Calculated properties

Within r²SCAN+rVV10, monoclinic Cs₄AuI₂Br in No. 10 is found to have a m$_{e}$* at 3° from [101] of 0.56 m₀, an effective mass of electrons along the crystallographic b axis of 0.58 m₀ and a m$_{e}$* at 3° from [10$\bar{1}$] of 5.2 m₀.

GePd$_{2}$SiTi$_{2}$ in No. 160 was studied in r²SCAN+rVV10, where its formation energy equals -0.69 eV atom⁻¹.

Within DFT (r2SCAN), Gd$_{3}$Si$_{5}$ on InGaAs$_{2}$(110) is found to have an interfacial energy of -0.166 J/m^2.

Within r²SCAN+U, CuNiO$_{2}$ in No. 12 (at a temperature of 600 K) is found to have a phonon thermal conductivity along the a axis of 10 W/m-K, a LTC along the b-axis of 14 W/m-K and a κ$_{L}$,c of 13 W/m-K.

AgSO$_{4}$·H$_{2}$O in No. 2 was studied in DFT (r2SCAN), where its bulk modulus K equals 34 GPa.

Within DFT (r2SCAN), Zr4InC2S in P-6m2 is found to have a formation energy of -1.24 eV atom⁻¹.

BaMgO$_{2}$ in No. 63 was studied in DFT (r2SCAN), where its G-modulus equals 45.2 GPa, its elastic modulus (E) equals 117 GPa, its Poisson's ratio equals 0.29, its density equals 5.11 g/cm³, its bulk modulus (K) equals 94.1 GPa and its universal elastic anisotropy index equals 0.48.

Within r²SCAN+rVV10, the FeCo(110)/ScSb(100) interface, fit 2 is found to have a work per unit area to separate the interface into two free surfaces of 2.44 J/m^2, a closest atomic contact across the interface of 2.53 Å and a work function of FeCo minus that of ScSb of 0.714 eV.

Within DFT (r2SCAN), O$_{5}$Pu$_{2}$S$_{2}$Ti$_{2}$ in No. 139 is found to have a Fermi-level DOS projected onto Pu 6d orbitals (per eV per Pu atom) of 0.034, a Fermi-level DOS projected onto Pu 5f orbitals (per eV per Pu atom) of 0.23, a Fermi-level DOS projected onto Ti 3d orbitals (per eV per Ti atom) of 0.11, a Fermi-level DOS projected onto O 2p orbitals (per eV per O atom) of 0.002 and a Fermi-level DOS projected onto S 3p orbitals (per eV per S atom) of 0.022.

Ir3Co in C2/m (spins 120° spiral) was studied in DFT-PBEsol (remark: doubtful), where its E − E(parallel-spin start) equals 31.50 meV per Co atom.

BiCa$_{2}$Ge$_{2}$ in No. 65 was studied in r²SCAN+rVV10, where its unscreened intraband plasma energy equals 4.37 eV, its minimum Drude plasma frequency over polarization directions equals 4.11 eV, its ħω of the lowest plasmon equals 13.64 eV, its α$_{s}$ (opaque sample) equals 50 %, its T$_{lum}$ (film thickness 10 nm) equals 33 % and its spectral width of the indefinite-permittivity range equals 0.00 eV.

Mn$_{3}$O$_{10}$Si$_{2}$ in No. 58 was studied in r²SCAN+U, where its density equals 4.88 g/cm³ and its energy relative to competing phases equals 81 meV per atom.

Cd4MgHgSe5Te in Cm was studied in LMBJ, where its conduction-band effective mass equals 0.17 m₀.

Within DFT (r2SCAN), CeCdSn2 in P4/mmm is found to have a density of states at the Fermi level with spin-orbit coupling of 0.66 per eV per atom.

Within r²SCAN + SOC, hole carriers in BiInS$_{4}$Zn in No. 74 (remark: The undoped crystal's own electrons and holes change the coefficient by 10 μV/K or more up to 10¹⁹ per cm³ at 900 K, and the second set's often at heavier doping and lower temperature too. Those values hang on the gap, and on giving electrons and holes the same relaxation time. r2SCAN usually makes a gap too narrow. HSE06 gives these bands a gap of 1.20 eV) is found to have a thermopower at room temperature for a doping level of 1e+18 cm⁻³ of 646 μV/K, a thermopower at room temperature for a doping level of 1e+19 cm⁻³ of 449 μV/K, a thermopower at room temperature for a doping level of 1e+20 cm⁻³ of 260 μV/K and a thermopower at room temperature for a doping level of 1e+21 cm⁻³ of 88 μV/K.

B$_{2}$Fe$_{2}$Ni in No. 65 was studied in DFT (r2SCAN), where its calculated VBM–CBM gap equals 0.00 eV.